First-principles data

At the r2SCAN with HSE06 band edges level, the point defect Ti_Al in YAG (Y₃Al₅O₁₂) [Ia3̄d] (crystallographic site 16a located at 0, 0, 0) shows a zero phonon line (hole capture at charge 0) of 4.53 eV, a relaxation energy (hole capture at charge 0) of 1.17 eV, a mean phonon energy (hole capture at charge 0) of 79 meV, a lower bound on the Huang Rhys factor (hole capture at charge 0) of 14.8 and an emission peak if radiative (hole capture at charge 0) of 3.36 eV.
According to DD-RSH-CAM, the point defect S_Zn in 6H-ZnS (crystallographic site 2a located at 0, 0, 0) has a zero phonon line (hole capture at charge -1) of 2.61 eV, a relaxation energy (hole capture at charge -1) of 1.22 eV, a mean phonon energy (hole capture at charge -1) of 25 meV, a lower bound on the Huang Rhys factor (hole capture at charge -1) of 49.9, a classical barrier to nonradiative capture (hole capture at charge -1) of 0.39 eV and an emission peak if radiative (hole capture at charge -1) of 1.38 eV.
At the HSE06 level, the point defect Siᵢ in beta-Si₃N₄ [P6₃/m] shows a zero phonon line (electron capture at charge +2) of 3.69 eV, a relaxation energy (electron capture at charge +2) of 0.62 eV, a mean phonon energy (electron capture at charge +2) of 84 meV, a lower bound on the Huang Rhys factor (electron capture at charge +2) of 7.3, a classical barrier to nonradiative capture (electron capture at charge +2) of 3.82 eV and an emission peak if radiative (electron capture at charge +2) of 3.07 eV.
At the r2SCAN with HSE06 band edges level, the point defect Cr_Mg in Sr₂MgH₆ [P3̄m1] shows a zero phonon line (electron capture at charge +4) of 2.32 eV, a relaxation energy (electron capture at charge +4) of 1.16 eV, a mean phonon energy (electron capture at charge +4) of 63 meV, a lower bound on the Huang Rhys factor (electron capture at charge +4) of 18.3, a classical barrier to nonradiative capture (electron capture at charge +4) of 0.29 eV and an emission peak if radiative (electron capture at charge +4) of 1.16 eV.
At the r2SCAN with HSE06 band edges level, the point defect Au_Zn in ZnAu₂F₈ [P2₁/c] shows a zero phonon line (electron capture at charge +1) of 2.60 eV, a relaxation energy (electron capture at charge +1) of 0.65 eV, a mean phonon energy (electron capture at charge +1) of 47 meV, a lower bound on the Huang Rhys factor (electron capture at charge +1) of 14.0, a classical barrier to nonradiative capture (electron capture at charge +1) of 1.46 eV and an emission peak if radiative (electron capture at charge +1) of 1.95 eV.
According to r2SCAN with HSE06 band edges, interstitial Au in anatase TiO2 [I41/amd] (remark: further charges may be stable) has a zero phonon line (hole capture at charge +1) of 2.26 eV, a relaxation energy (hole capture at charge +1) of 1.07 eV, a mean phonon energy (hole capture at charge +1) of 51 meV, a lower bound on the Huang Rhys factor (hole capture at charge +1) of 20.9 and an emission peak if radiative (hole capture at charge +1) of 1.19 eV.
At the r2SCAN with HSE06 band edges level, Zr on Y's site in hexagonal Y2O2S [P-3m1] shows a zero phonon line (hole capture at charge 0) of 3.49 eV, a relaxation energy (hole capture at charge 0) of 0.87 eV, a mean phonon energy (hole capture at charge 0) of 55 meV, a lower bound on the Huang Rhys factor (hole capture at charge 0) of 15.6, a classical barrier to nonradiative capture (hole capture at charge 0) of 1.99 eV and an emission peak if radiative (hole capture at charge 0) of 2.63 eV.
According to r2SCAN with HSE06 band edges, As vacancy in CdSiAsP [Cc] has a zero phonon line (electron capture at charge 0) of 1.09 eV, a relaxation energy (electron capture at charge 0) of 0.21 eV, a mean phonon energy (electron capture at charge 0) of 34 meV, a lower bound on the Huang Rhys factor (electron capture at charge 0) of 6.1, a classical barrier to nonradiative capture (electron capture at charge 0) of 0.96 eV and an emission peak if radiative (electron capture at charge 0) of 0.89 eV.
At the r2SCAN with HSE06 band edges level, the point defect S_F in SrYF₅ [C2/c] (4e site (0, 0.88, 0.25)) (remark: further charges may be stable) shows a zero phonon line (electron capture at charge 0) of 5.03 eV, a relaxation energy (electron capture at charge 0) of 1.63 eV, a mean phonon energy (electron capture at charge 0) of 44 meV, a lower bound on the Huang Rhys factor (electron capture at charge 0) of 36.9, a classical barrier to nonradiative capture (electron capture at charge 0) of 1.77 eV and an emission peak if radiative (electron capture at charge 0) of 3.40 eV.
At the r2SCAN with HSE06 band edges level, the point defect Bi_Ag in AgBi₂InS₅ [Cmc2₁] shows a zero phonon line (hole capture at charge -4) of 1.23 eV, a relaxation energy (hole capture at charge -4) of 0.26 eV, a mean phonon energy (hole capture at charge -4) of 19 meV, a lower bound on the Huang Rhys factor (hole capture at charge -4) of 13.6, a classical barrier to nonradiative capture (hole capture at charge -4) of 0.93 eV and an emission peak if radiative (hole capture at charge -4) of 0.98 eV.
At the r2SCAN with HSE06 band edges level, F on Se's site in Ag2BeGeSe4 [I-4] shows a zero phonon line (electron capture at charge 0) of 0.86 eV, a relaxation energy (electron capture at charge 0) of 0.57 eV, a mean phonon energy (electron capture at charge 0) of 28 meV, a lower bound on the Huang Rhys factor (electron capture at charge 0) of 20.3 and a classical barrier to nonradiative capture (electron capture at charge 0) of 0.04 eV.
At the r2SCAN with HSE06 band edges level, O vacancy in Na2BeB2O5 [C2/c] (site 8f at 0.16 0.33 0.66) (remark: further charges may be stable) shows a zero phonon line (hole capture at charge 0) of 3.49 eV, a relaxation energy (hole capture at charge 0) of 1.87 eV, a mean phonon energy (hole capture at charge 0) of 93 meV, a lower bound on the Huang Rhys factor (hole capture at charge 0) of 20.1, a classical barrier to nonradiative capture (hole capture at charge 0) of 0.35 eV and an emission peak if radiative (hole capture at charge 0) of 1.62 eV.
According to r2SCAN+rVV10 with HSE06 band edges, the point defect Cr_In in Ba₂InSbSe₅ [Cmc2₁] (remark: further charges may be stable; By its imaginary polar vibration the perfect crystal would distort at 0 K, and these numbers are for the undistorted form) has a zero phonon line (electron capture at charge 0) of 0.77 eV, a relaxation energy (electron capture at charge 0) of 0.55 eV, a mean phonon energy (electron capture at charge 0) of 18 meV, a lower bound on the Huang Rhys factor (electron capture at charge 0) of 31.3 and a classical barrier to nonradiative capture (electron capture at charge 0) of 0.02 eV.
At the HSE06 level, the point defect Ta_Al in alpha-Al₂O₃ [R3̄c] shows a zero phonon line (hole capture at charge +1) of 4.37 eV, a relaxation energy (hole capture at charge +1) of 1.18 eV, a mean phonon energy (hole capture at charge +1) of 94 meV, a lower bound on the Huang Rhys factor (hole capture at charge +1) of 12.6, a classical barrier to nonradiative capture (hole capture at charge +1) of 2.15 eV and an emission peak if radiative (hole capture at charge +1) of 3.18 eV.
At the r2SCAN with HSE06 band edges level, the point defect V_La in La₆MoO₁₂ [R3̄] (remark: further charges may be stable) shows a zero phonon line (electron capture at charge 0) of 2.17 eV, a relaxation energy (electron capture at charge 0) of 1.25 eV, a mean phonon energy (electron capture at charge 0) of 81 meV, a lower bound on the Huang Rhys factor (electron capture at charge 0) of 15.4, a classical barrier to nonradiative capture (electron capture at charge 0) of 0.17 eV and an emission peak if radiative (electron capture at charge 0) of 0.92 eV.
According to r2SCAN with HSE06 band edges, the point defect F_O in AgBi₃O₂(PO₄)₂ [P1] (crystallographic site 1a located at 0.82, 0.35, 0.01) has a zero phonon line (hole capture at charge 0) of 2.72 eV, a relaxation energy (hole capture at charge 0) of 1.37 eV, a mean phonon energy (hole capture at charge 0) of 40 meV, a lower bound on the Huang Rhys factor (hole capture at charge 0) of 34.3, a classical barrier to nonradiative capture (hole capture at charge 0) of 0.33 eV and an emission peak if radiative (hole capture at charge 0) of 1.35 eV.
At the r2SCAN with HSE06 band edges level, the point defect C_N in Ca₃B₂N₄ [Pnnm] (Wyckoff position 4g (0.08, 0.75, 0)) shows a zero phonon line (electron capture at charge 0) of 2.17 eV, a relaxation energy (electron capture at charge 0) of 0.72 eV, a mean phonon energy (electron capture at charge 0) of 79 meV, a lower bound on the Huang Rhys factor (electron capture at charge 0) of 9.1, a classical barrier to nonradiative capture (electron capture at charge 0) of 0.73 eV and an emission peak if radiative (electron capture at charge 0) of 1.45 eV.
According to r2SCAN+rVV10 with HSE06 band edges, Sr on Cs's site in CsOH·3H2O [P21/c] has a zero phonon line (hole capture at charge 0) of 6.12 eV, a relaxation energy (hole capture at charge 0) of 1.34 eV, a mean phonon energy (hole capture at charge 0) of 69 meV, a classical barrier to nonradiative capture (hole capture at charge 0) of 4.25 eV, an emission peak if radiative (hole capture at charge 0) of 4.78 eV and an emission width at 300 K (hole capture at charge 0) of 0.77 eV.
At the r2SCAN+rVV10 with HSE06 band edges level, the point defect Mg_Cu in TlCuThSe₃ [Cmcm] (remark: further charges may be stable) shows a zero phonon line (hole capture at charge 0) of 2.02 eV, a relaxation energy (hole capture at charge 0) of 0.34 eV, a mean phonon energy (hole capture at charge 0) of 16 meV, a lower bound on the Huang Rhys factor (hole capture at charge 0) of 20.9, a classical barrier to nonradiative capture (hole capture at charge 0) of 2.11 eV and an emission peak if radiative (hole capture at charge 0) of 1.68 eV.
According to r2SCAN+rVV10 with HSE06 band edges, the point defect V_Hg in Rb₂Hg₃S₄ [Ibam] (Wyckoff position 8g (0, 0.34, 0.25)) (remark: further charges may be stable) has a zero phonon line (electron capture at charge +2) of 1.58 eV, a relaxation energy (electron capture at charge +2) of 1.51 eV, a mean phonon energy (electron capture at charge +2) of 15 meV, a lower bound on the Huang Rhys factor (electron capture at charge +2) of 99.7 and a classical barrier to nonradiative capture (electron capture at charge +2) of 0.00 eV.
At the r2SCAN with HSE06 band edges level, the point defect Ge_Al in hexagonal tungsten bronze-type AlF₃ (8d: 0.25, 0.25, 0) shows a zero phonon line (hole capture at charge 0) of 6.49 eV, a relaxation energy (hole capture at charge 0) of 2.63 eV, a mean phonon energy (hole capture at charge 0) of 71 meV, a lower bound on the Huang Rhys factor (hole capture at charge 0) of 36.8, a classical barrier to nonradiative capture (hole capture at charge 0) of 1.41 eV and an emission peak if radiative (hole capture at charge 0) of 3.86 eV.
According to r2SCAN with HSE06 band edges, the point defect In_Sn in HfSnSi₂O₇ [C2] has a zero phonon line (hole capture at charge -1) of 2.20 eV, a relaxation energy (hole capture at charge -1) of 1.35 eV, a mean phonon energy (hole capture at charge -1) of 52 meV, a lower bound on the Huang Rhys factor (hole capture at charge -1) of 25.8, a classical barrier to nonradiative capture (hole capture at charge -1) of 0.14 eV and an emission peak if radiative (hole capture at charge -1) of 0.86 eV.
At the r2SCAN with HSE06 band edges level, Ge on Zn's site in chalcopyrite ZnGeAs2 [I-42d] shows a zero phonon line (hole capture at charge +1) of 0.74 eV, a relaxation energy (hole capture at charge +1) of 0.18 eV, a mean phonon energy (hole capture at charge +1) of 23 meV, a lower bound on the Huang Rhys factor (hole capture at charge +1) of 8.0, a classical barrier to nonradiative capture (hole capture at charge +1) of 0.42 eV and an emission peak if radiative (hole capture at charge +1) of 0.56 eV.
At the r2SCAN+rVV10 with HSE06 band edges level, the point defect Y_Th in BaThBr₆ [Pmma] (remark: further charges may be stable) shows a zero phonon line (electron capture at charge 0) of 3.01 eV, a relaxation energy (electron capture at charge 0) of 1.10 eV, a mean phonon energy (electron capture at charge 0) of 17 meV, a lower bound on the Huang Rhys factor (electron capture at charge 0) of 65.4, a classical barrier to nonradiative capture (electron capture at charge 0) of 0.83 eV and an emission peak if radiative (electron capture at charge 0) of 1.91 eV.
According to r2SCAN with HSE06 band edges, the point defect V_Si in Ca₃Si₈P₁₄ [P2₁/c] (4e site (0.08, 0.19, 0.46)) (remark: further charges may be stable) has a zero phonon line (electron capture at charge +1) of 1.37 eV, a relaxation energy (electron capture at charge +1) of 0.25 eV, a mean phonon energy (electron capture at charge +1) of 35 meV, a lower bound on the Huang Rhys factor (electron capture at charge +1) of 7.0, a classical barrier to nonradiative capture (electron capture at charge +1) of 1.29 eV and an emission peak if radiative (electron capture at charge +1) of 1.13 eV.
At the r2SCAN+rVV10 with HSE06 band edges level, the point defect Co_Te in Bi₂WO₄(TeO₃)₂ [C2/c] (remark: further charges may be stable) shows a zero phonon line (hole capture at charge -2) of 2.12 eV, a relaxation energy (hole capture at charge -2) of 0.79 eV, a mean phonon energy (hole capture at charge -2) of 61 meV, a lower bound on the Huang Rhys factor (hole capture at charge -2) of 13.0, a classical barrier to nonradiative capture (hole capture at charge -2) of 0.55 eV and an emission peak if radiative (hole capture at charge -2) of 1.33 eV.
At the r2SCAN with HSE06 band edges level, the point defect S_In in Bi₃In₅S₁₂ [C2/m] (crystallographic site 2a located at 0, 0, 0) shows a zero phonon line (electron capture at charge 0) of 1.31 eV, a relaxation energy (electron capture at charge 0) of 0.29 eV, a mean phonon energy (electron capture at charge 0) of 28 meV, a classical barrier to nonradiative capture (electron capture at charge 0) of 0.87 eV, an emission peak if radiative (electron capture at charge 0) of 1.01 eV and an emission width at 300 K (electron capture at charge 0) of 0.30 eV.
At the r2SCAN with HSE06 band edges level, the point defect F_S in Ga₂S₃ [Imm2] (crystallographic site 2a located at 0, 0, 0.24) shows a zero phonon line (hole capture at charge 0) of 1.58 eV, a relaxation energy (hole capture at charge 0) of 1.05 eV, a mean phonon energy (hole capture at charge 0) of 31 meV, a lower bound on the Huang Rhys factor (hole capture at charge 0) of 33.8 and a classical barrier to nonradiative capture (hole capture at charge 0) of 0.07 eV.
According to r2SCAN+rVV10 with HSE06 band edges, the point defect V_Te in BaAgTeF [P4/nmm] has a zero phonon line (hole capture at charge -1) of 2.09 eV, a relaxation energy (hole capture at charge -1) of 0.64 eV, an emission peak if radiative (hole capture at charge -1) of 1.45 eV and an emission width at 300 K (hole capture at charge -1) of 0.43 eV.
At the r2SCAN+rVV10 with HSE06 band edges level, interstitial Al in 2H-WSe2 [P63/mmc] (remark: further charges may be stable) shows a zero phonon line (electron capture at charge +2) of 1.15 eV, a relaxation energy (electron capture at charge +2) of 0.02 eV, an emission peak if radiative (electron capture at charge +2) of 1.12 eV and an emission width at 300 K (electron capture at charge +2) of 0.08 eV.
At the r2SCAN with HSE06 band edges level, the point defect Dy_Y in 3R delafossite YCuO₂ shows a zero phonon line (hole capture at charge -2) of 3.11 eV, a relaxation energy (hole capture at charge -2) of 0.77 eV, a mean phonon energy (hole capture at charge -2) of 51 meV, a lower bound on the Huang Rhys factor (hole capture at charge -2) of 15.0, a classical barrier to nonradiative capture (hole capture at charge -2) of 1.77 eV and an emission peak if radiative (hole capture at charge -2) of 2.33 eV.
According to r2SCAN with HSE06 band edges, the point defect F_O in La₃Mo₄O₁₆F [P1̄] (site multiplicity 2, Wyckoff letter i, coordinates 0.45, 0.83, 0.0) has a zero phonon line (hole capture at charge 0) of 4.00 eV, a relaxation energy (hole capture at charge 0) of 1.17 eV, a mean phonon energy (hole capture at charge 0) of 79 meV, a classical barrier to nonradiative capture (hole capture at charge 0) of 1.72 eV, an emission peak if radiative (hole capture at charge 0) of 2.83 eV and an emission width at 300 K (hole capture at charge 0) of 0.75 eV.